Simulation summary

[r2SCAN+rVV10] SbTe2Y3 (No. 164): interband imaginary permittivity ε″ at 3 eV = 6.7, interband imaginary permittivity ε″ at 5 eV = 8.9
[DFT-LDA] B2Ta3 (No. 127): D(E) averaged from about 0.2 eV below to about 0.2 eV above EF = 0.269 states/eV per atom
[r2SCAN and r2SCAN+rVV10] MoSe6W2 (No. 187): static relative permittivity = 11.7
[r2SCAN meta-GGA] CuO8W2Yb (No. 13): normalized volume derivative of the magnetic moment, (V/M)(dM/dV) = -0.44, bulk modulus = 102 GPa
[r2SCAN meta-GGA] IrRh (No. 12): elastic tensor component C44 = 223 GPa, elastic tensor component C55 = 201 GPa, elastic tensor component C66 = 173 GPa, elastic tensor component C15 = 13.2 GPa, elastic tensor component C25 = 32.6 GPa, elastic tensor component C35 = -46.5 GPa
[HSE06 hybrid DFT] BaSbSe2F (P-1), (011) surface, ending in Ba over Se, from the bulk band edges: E_vac − E_VBM = 5.24 eV
[HSE06 hybrid DFT] BaGaLiP2 (No. 12): formation energy from the elements = -0.90 eV per atom
[r2SCAN meta-GGA] Mn2Se4Zr (No. 91): electron density-of-states effective mass = 0.23 m_0, CB effective density of states at 300 K = 2.7e+18 cm^-3, spacing of the two lowest conduction bands in the spin channel of the CBM = 0.52 eV, energy separation to the opposite-spin conduction band minimum = 0.42 eV, mh = 0.91 m_0, hole density-of-states effective mass = 0.63 m_0